Calculated properties

Compound & Space group & Method & Conventional cell volume (24 atoms) [Å³] \\
\hline
HfSn2PtS8 & C2/m & SevenNet-0 (machine-learned potential) & 558.3 \\